Formula & Space group & Method & ΔE$_f$ [eV/atom] \\
\hline
Ti2PdBi & P-3m1 & r2SCAN+rVV10 & -0.34 \\
NbScSi$_2$O$_8$ & I$\bar{4}$m2 & r²SCAN & -3.15 \\
C$_6$H$_8$MnN$_8$O$_4$ & Pnnm & r2SCAN+rVV10 & -0.33 \\
CuAsO4 & C2/m & r2SCAN+rVV10 & -0.98 \\